Computed values

We ran DFT-r2SCAN on YCo₄As₂ (P4₂/mnm, No. 136) and found that its total magnetic moment per atom is 0.86 Bohr magnetons per atom.
When Rb2CaNpO4 (P2/m) is calculated with r²SCAN+U, the total magnetic moment per atom is 0.38 Bohr magnetons per atom.
When LaMn₂PN (Cmcm, No. 63) is calculated with DFT-r2SCAN, the total magnetic moment per atom is 0.00 Bohr magnetons per atom.
When Ba₄Co₆F₁₉ (C2, No. 5) is calculated with r²SCAN+U, the total magnetic moment per atom is 0.03 Bohr magnetons per atom.
We ran r²SCAN+rVV10 on BiSbAs₂ (R3m, No. 160) and found that its total magnetic moment per atom is 0.00 Bohr magnetons per atom.
When SrMn₃(CO₃)₄ (R32, No. 155) is calculated with r²SCAN+U, the total magnetic moment per atom is 0.00 Bohr magnetons per atom.
We ran DFT-r2SCAN on LiAl₃SiAs₂ (P3m1, No. 156) and found that its total magnetic moment per atom is 0.00 Bohr magnetons per atom.
When LiNiPtO₄ (Imma, No. 74) is calculated with r²SCAN+U, the total magnetic moment per atom is 0.00 Bohr magnetons per atom.
We ran LAK on KMnBiCl₆ (P312, No. 149) (spins ferromagnetic) and found that its total magnetic moment per atom is 0.56 Bohr magnetons per atom.
We ran DFT (LDA) on CaReF6 (R-3) (+1% biaxial strain in the (11-20) plane) and found that its total magnetic moment per atom is 0.38 Bohr magnetons per atom.
When Ca₂In₃Sn₃ (R3̄m, No. 166) is calculated with DFT-r2SCAN, the total magnetic moment per atom is 0.00 Bohr magnetons per atom.
We ran DFT (LDA) on RbCo₂Se₂ (I4/mmm, No. 139) (on the lattice of CsCo2Se2) and found that its total magnetic moment per atom is 0.31 Bohr magnetons per atom.
We ran DFT-r2SCAN on Fe₂PtB₂ (P4/mbm, No. 127) (on the lattice of Fe2NiB2) and found that its total magnetic moment per atom is 0.86 Bohr magnetons per atom.
When Ba₃SrRu₂O₉ (P3̄m1, No. 164) is calculated with DFT-r2SCAN, the total magnetic moment per atom is 0.00 Bohr magnetons per atom.
We ran DFT-r2SCAN on Mg₃ZrCo₈ (R3m, No. 160) and found that its total magnetic moment per atom is 0.99 Bohr magnetons per atom.
When rocksalt cobalt monoxide (Fm3̄m, No. 225) (+0.8% biaxial strain in the (110) plane) is calculated with PBEsol+SOC (remark: not the ground state), the total magnetic moment per atom is 1.32 Bohr magnetons per atom.
We ran DFT-r2SCAN on Mn₂Co₃Ga (Cmmm, No. 65) and found that its total magnetic moment per atom is 0.00 Bohr magnetons per atom.
We ran r²SCAN+rVV10 on NpI₂Br₂ (P2/m, No. 10) and found that its total magnetic moment per atom is 0.00 Bohr magnetons per atom.
When SrTeO₄ (strontium tellurate) (Pbcn, No. 60) is calculated with DFT-r2SCAN, the total magnetic moment per atom is 0.00 Bohr magnetons per atom.
When LiBaCeCl₆ (P3̄1c, No. 163) is calculated with r²SCAN+U, the total magnetic moment per atom is 0.11 Bohr magnetons per atom.
When NiFe₅(PO₄)₆ (P1, No. 1) is calculated with r²SCAN+U, the total magnetic moment per atom is 0.00 Bohr magnetons per atom.
We ran DFT-r2SCAN on Heusler Ru₂TiGa (Fm3̄m, No. 225) and found that its total magnetic moment per atom is 0.00 Bohr magnetons per atom.
We ran DFT-r2SCAN on HfTiMnFe (F-43m) and found that its total magnetic moment per atom is 0.72 Bohr magnetons per atom.
We ran r²SCAN+rVV10 on SrSeO₃ (strontium selenite) (Pnma, No. 62) and found that its total magnetic moment per atom is 0.00 Bohr magnetons per atom.
When Mn₂Ga₂S₅ (P6₃/mmc, No. 194) is calculated with DFT-HSE06 (remark: not the ground state), the total magnetic moment per atom is 1.11 Bohr magnetons per atom.
When Y2CrN (R-3m) is calculated with MS-B86bl, the total magnetic moment per atom is 0.81 Bohr magnetons per atom.
When fluorite-type AuGa₂ is calculated with DFT-r2SCAN, the total magnetic moment per atom is 0.00 Bohr magnetons per atom.
We ran r²SCAN+U on 6H hexagonal perovskite cesium nickel trifluoride and found that its total magnetic moment per atom is 0.13 Bohr magnetons per atom. In experiments on CsNiF3 (phase not stated), the saturation moment per atom is 0.12 μB (4.2 K, not the form ordering near 2.7 K).
When Sr₂MgRuO₆ (Fm3̄m, No. 225) is calculated with DFT-r2SCAN, the total magnetic moment per atom is 0.20 Bohr magnetons per atom.
When KHg₂NpBr₈ (P1̄, No. 2) is calculated with r²SCAN+rVV10, the total magnetic moment per atom is 0.33 Bohr magnetons per atom.
When MnNiO₂ (Cmmm, No. 65) is calculated with DFT-r2SCAN (remark: doubtful), the total magnetic moment per atom is 1.23 Bohr magnetons per atom.
We ran HSE06+D3 on gamma-cuprous bromide (F4̄3m, No. 216) and found that its total magnetic moment per atom is 0.00 Bohr magnetons per atom.